Task: estimate the DFT (r2SCAN) result for NaNbSe2 in P63/mmc (remark: the crystal is unstable).
Answer: reaction energy for release of solid selenium 1.89 eV per Se atom